- PdSn$_{3}$Sr (space group I4mm, no. 107), Mg in dilute solid solution: r²SCAN (remark: it replaces Sn) enthalpy of solution at saturation 0.36 eV, volume change ΔV -4.3 Å³ per solute atom
- GeLiTb (space group P$\bar{6}$2m, no. 189), Ta in dilute solid solution: r²SCAN (remark: it replaces Li; 4f moments left out) enthalpy of solution at saturation 1.46 eV, volume change ΔV 4.9 Å³ per solute atom, μ$_{solute}$ 0.9 Bohr magnetons